## Ba₆SrZr(BO₃)₆ [R3̄, #148], V_B, Δμ at the growth limit of lowest defect ΔH_f
r²SCAN with HSE06 band edges results
remark: further charges may be stable
formation energy in the +2 charge state with the Fermi level at the valence band maximum: 0.85 eV
formation energy in the +1 charge state with the Fermi level at the valence band maximum: 1.48 eV
formation energy in the 0 charge state with the Fermi level at the valence band maximum: 2.93 eV
formation energy in the -1 charge state with the Fermi level at the valence band maximum: 5.25 eV
formation energy in the -2 charge state with the Fermi level at the valence band maximum: 8.24 eV
formation energy in the -3 charge state with the Fermi level at the valence band maximum: 11.04 eV

## Ba₂ScZrO₆ [Fm3̄m, #225]
r²SCAN results
modulus of elasticity in shear: 78.8 GPa
Young's modulus: 200 GPa
Poisson's ratio: 0.27
density: 5.70 g cm⁻³
bulk modulus −V(∂P/∂V): 142 GPa
elastic anisotropy (universal index): 0.13